Computed values

Task: estimate the DFT-r2SCAN result for manganese platinum silicide (MnPtSi) (P6̄m2).
Answer: average Bader volume per Mn atom 10.6 Å3, average Bader volume per Pt atom 20.9 Å3 and average Bader volume per Si atom 12.2 Å3

Q: What does DFT-r2SCAN give for big-cube Cu₂Zr₄O?
A: The average Bader volume per Zr atom is 16.6 Å3, the average Bader volume per Cu atom is 19.2 Å3 and the average Bader volume per O atom is 10.5 Å3.

Task: estimate the DFT-r2SCAN result for rocksalt CrN (Fm3̄m).
Answer: average Bader volume per Cr atom 7.6 Å3 and average Bader volume per N atom 10.2 Å3

Q: What does DFT-r2SCAN give for CaY₂Mg intermetallic (P4mm)?
A: The average Bader volume per Ca atom is 19.5 Å3, the average Bader volume per Y atom is 34.7 Å3 and the average Bader volume per Mg atom is 38.9 Å3.

Task: estimate the DFT-r2SCAN result for sodium cerium vanadium oxide (NaCeVO₅) (C2/c).
Answer: average Bader volume per Na atom 9.9 Å3, average Bader volume per Ce atom 16.0 Å3, average Bader volume per V atom 7.6 Å3 and average Bader volume per O atom 18.0 Å3

Task: estimate the r²SCAN+rVV10 result for AsP (R3̄m).
Answer: average Bader volume per As atom 23.8 Å3 and average Bader volume per P atom 17.0 Å3

Task: estimate the DFT-r2SCAN result for TaVMo2 (P4/mmm).
Answer: average Bader volume per Ta atom 15.2 Å3, average Bader volume per V atom 11.1 Å3 and average Bader volume per Mo atom 17.9 Å3

Task: estimate the DFT-r2SCAN result for EuMnH5 (Pnma).
Answer: average Bader volume per Eu atom 17.9 Å3, average Bader volume per Mn atom 10.2 Å3 and average Bader volume per H atom 6.5 Å3

Q: What does r²SCAN+U give for rubidium calcium vanadium fluoride (Rb₂CaVF₆) (Fm3̄m)?
A: The average Bader volume per Rb atom is 24.2 Å3, the average Bader volume per Ca atom is 11.2 Å3, the average Bader volume per V atom is 10.1 Å3 and the average Bader volume per F atom is 15.1 Å3.

Q: What does DFT-r2SCAN give for La₂RuAg intermetallic (P2/m)?
A: The average Bader volume per La atom is 23.0 Å3, the average Bader volume per Ru atom is 26.2 Å3 and the average Bader volume per Ag atom is 29.1 Å3.

Q: What does r²SCAN+U give for PuAg₃I₂F₆ (C2/m)?
A: The average Bader volume per Ag atom is 22.9 Å3, the average Bader volume per Pu atom is 14.9 Å3, the average Bader volume per I atom is 40.8 Å3 and the average Bader volume per F atom is 16.3 Å3.

Task: estimate the r²SCAN+U result for rubidium barium plutonium oxide (RbBaPuO₄) (I4mm).
Answer: average Bader volume per Rb atom 24.6 Å3, average Bader volume per Ba atom 26.4 Å3, average Bader volume per Pu atom 14.5 Å3 and average Bader volume per O atom 15.9 Å3